NaTa12Nb4W5TeSe (space group Amm2) | r2SCAN meta-GGA (remark: with most of the surface rearranged) | elongation of the equilibrium crystal shape: 1.01 | degree of flatness of the equilibrium particle shape: 8.09 | fraction of the Wulff shape covered by the predominant {hkl} family: 81 % | Wulff-averaged surface energy: 0.62 J m⁻² | particle sphericity from the Wulff construction: 0.49